Simulation summary

r²SCAN predicts that Al$_3$Cu$_2$IrY$_3$ (P$\bar{6}$2m, No. 189) has a total DOS at the Fermi energy calculated with SOC of 0.88 per eV per atom and a cohesive energy per atom with spin-orbit coupling (SOC) of 4.76 eV per atom.
r2SCAN+U gives SnCrNi$_2$O$_6$ (R3, No. 146) a total DOS at the Fermi energy calculated with SOC of 0.35 per eV per atom.
r²SCAN gives Am$_2$KF$_8$ (C2/m, No. 12) a total DOS at the Fermi energy calculated with SOC of 0.79 per eV per atom.
r²SCAN gives Pd$_9$NiTa$_2$ (P4/mmm, No. 123) a total DOS at the Fermi energy calculated with SOC of 0.31 per eV per atom.
r²SCAN predicts that Ag$_2$AcLaGe$_2$ (P$\bar{3}$m1, No. 164) has a total DOS at the Fermi energy calculated with SOC of 0.11 per eV per atom.
r²SCAN gives Y3Au2Al (P4/mmm) a total DOS at the Fermi energy calculated with SOC of 0.49 per eV per atom.
r2SCAN+rVV10 gives ordered In$_{2.5}$Ga$_{0.5}$Bi (Pbam, No. 55) a total DOS at the Fermi energy calculated with SOC of 0.48 per eV per atom.
r²SCAN predicts that OsTm$_2$B$_6$ (Pbam, No. 55) has a total DOS at the Fermi energy calculated with SOC of 0.07 per eV per atom.
r²SCAN gives W2Co5Rh (Amm2) a total DOS at the Fermi energy calculated with SOC of 0.60 per eV per atom and a cohesive energy per atom with spin-orbit coupling (SOC) of 5.40 eV per atom.
r²SCAN predicts that AuAgCaSr (F$\bar{4}$3m, No. 216) has a total DOS at the Fermi energy calculated with SOC of 0.61 per eV per atom.
r2SCAN+rVV10 predicts that Pu2Br8F (C2/m) has a total DOS at the Fermi energy calculated with SOC of 0.51 per eV per atom.
r²SCAN predicts that Sn$_2$GaSc (P4/mmm, No. 123) has a total DOS at the Fermi energy calculated with SOC of 0.43 per eV per atom.
r²SCAN gives AuIrMg$_2$ (P4/mmm, No. 123) a total DOS at the Fermi energy calculated with SOC of 0.30 per eV per atom.
r2SCAN+rVV10 gives Dy6FeSb2 (P-62m) (remark: 4f levels left out) a total DOS at the Fermi energy calculated with SOC of 0.77 per eV per atom.
r²SCAN gives La2Ir4AlSn3 (P-4m2) a total DOS at the Fermi energy calculated with SOC of 0.58 per eV per atom.
r²SCAN predicts that SnIn$_5$Zr$_6$ (Immm, No. 71) has a total DOS at the Fermi energy calculated with SOC of 0.51 per eV per atom.
r²SCAN predicts that SnMnAgSe$_4$ (Imma, No. 74) has a total DOS at the Fermi energy calculated with SOC of 0.32 per eV per atom.
r2SCAN+rVV10 gives PtAg$_3$Cl$_8$ (C222, No. 21) a total DOS at the Fermi energy calculated with SOC of 0.46 per eV per atom.
r²SCAN gives CrCoTe$_6$ (R$\bar{3}$, No. 148) a total DOS at the Fermi energy calculated with SOC of 0.36 per eV per atom.
r²SCAN gives RhWNb$_4$ (P2/m, No. 10) a total DOS at the Fermi energy calculated with SOC of 0.74 per eV per atom and a cohesive energy per atom with spin-orbit coupling (SOC) of 6.56 eV per atom.
r²SCAN gives Au$_9$Ca$_3$Si$_2$ (Pnnm, No. 58) a total DOS at the Fermi energy calculated with SOC of 0.33 per eV per atom.
r²SCAN gives InMoIr$_2$ (P4/mmm, No. 123) a total DOS at the Fermi energy calculated with SOC of 0.49 per eV per atom.
r²SCAN predicts that AlAuSr (P4/nmm, No. 129) has a total DOS at the Fermi energy calculated with SOC of 0.52 per eV per atom.
r²SCAN gives BaTiPt (P4/nmm) a total DOS at the Fermi energy calculated with SOC of 1.20 per eV per atom.